First-principles data

triclinic RuCl2F5 [P-1] by r²SCAN+rVV10 → nearest neighbours (Ru–F) 1.84 Å, nearest neighbours (Cl–Cl) 1.97 Å
orthorhombic Ti5C4O [Immm] by DFT-r2SCAN → nearest neighbours (Ti–C) 2.06 Å, nearest neighbours (Ti–O) 2.15 Å
trigonal Sr2SBr2 [P-3m1] by r²SCAN+rVV10 → nearest neighbours (Sr–Br) 3.02 Å, nearest neighbours (Sr–S) 3.05 Å
trigonal CaZrIrO6 [P-31c] by DFT-r2SCAN → nearest neighbours (Ir–O) 1.93 Å, nearest neighbours (Zr–O) 2.10 Å, nearest neighbours (Ca–O) 2.38 Å